Q: What does r2SCAN give for RbMnCoH5 (Imma, #74)?
A: The ρ is 3.71 g/cm³ and the cohesive energy Ec is 2.58 eV atom⁻¹.

Task: estimate the r2SCAN result for ε-Ag3Sn.
Answer: ρ 9.76 g/cm³, energy above the lowest-energy combination of other phases 19 meV atom⁻¹, cohesive energy Ec 2.95 eV atom⁻¹ and D(EF) 0.26 per eV per atom
Experimentally, it has a density of 9.83 g/cm³ (aged filings).

Q: What does r2SCAN give for B1 LaS?
A: The ρ is 5.56 g/cm³, the energy above the lowest-energy combination of other phases is -132 meV atom⁻¹, the cohesive energy Ec is 5.88 eV atom⁻¹ and the D(EF) is 0.59 per eV per atom.
Experimentally, it has a density of 5.75 g/cm³ (293 K) and a cohesive energy of 281 kcal/mol (298 K).

Task: estimate the r2SCAN+rVV10 result for CsTaO2F2 (P-62m).
Answer: ρ 6.06 g/cm³, energy above the lowest-energy combination of other phases -24 meV atom⁻¹ and cohesive energy Ec 6.07 eV atom⁻¹

Q: What does PBE give for Na4Be7P6 (C2)?
A: The ρ is 2.19 g/cm³, the energy above the lowest-energy combination of other phases is 60 meV atom⁻¹ and the cohesive energy Ec is 3.38 eV atom⁻¹.

Task: estimate the r2SCAN+rVV10 result for RaTeI (Pma2, #28).
Answer: ρ 6.36 g/cm³ and cohesive energy Ec 3.59 eV atom⁻¹

Q: What does r2SCAN+U+rVV10 give for pyrochroite Mn(OH)2 (P-3m1, #164)?
A: The ρ is 3.38 g/cm³ and the energy above the lowest-energy combination of other phases is -24 meV atom⁻¹.
In experiments on it, the density is 3.258 g/cm³.

Q: What does r2SCAN give for TiPtGa (P63/mmc, #194) (spin polarization neglected)?
A: The ρ is 11.23 g/cm³, the cohesive energy Ec is 5.28 eV atom⁻¹ and the D(EF) is 0.567 per eV per atom.

Q: What does r2SCAN+rVV10 give for LuBiCl6 (Pmn21)?
A: The ρ is 5.16 g/cm³ and the cohesive energy Ec is 3.76 eV atom⁻¹.

Task: estimate the r2SCAN+rVV10 result for MgSO3·6H2O (R3, #146).
Answer: ρ 1.78 g/cm³, energy above the lowest-energy combination of other phases 17 meV atom⁻¹ and cohesive energy Ec 3.85 eV atom⁻¹
Measurements on it find a density of 1.72 g/cm³ (hexagonal, 298 K).

Q: What does r2SCAN give for Nd3LuN4 (P4/mmm, #123)?
A: The ρ is 8.45 g/cm³ and the energy above the lowest-energy combination of other phases is 55 meV atom⁻¹.

Task: estimate the r2SCAN result for In2Mo3O12 (R3, #146).
Answer: ρ 3.39 g/cm³ and cohesive energy Ec 5.27 eV atom⁻¹

Task: estimate the r2SCAN result for YCdSi (I4/mmm, #139).
Answer: ρ 5.83 g/cm³, energy above the lowest-energy combination of other phases 73 meV atom⁻¹, cohesive energy Ec 3.83 eV atom⁻¹ and D(EF) 0.26 per eV per atom

Q: What does r2SCAN give for IrBeB (Pmn21, #31)?
A: The ρ is 11.76 g/cm³, the energy above the lowest-energy combination of other phases is 119 meV atom⁻¹, the cohesive energy Ec is 6.05 eV atom⁻¹ and the D(EF) is 0.06 per eV per atom.

Task: estimate the r2SCAN+rVV10 result for ScSCl (Pmmn, #59).
Answer: ρ 2.71 g/cm³ and cohesive energy Ec 5.20 eV atom⁻¹

Task: estimate the r2SCAN result for KCaBr3 (Cmcm, #63).
Answer: ρ 3.28 g/cm³, energy above the lowest-energy combination of other phases -11 meV atom⁻¹ and cohesive energy Ec 3.59 eV atom⁻¹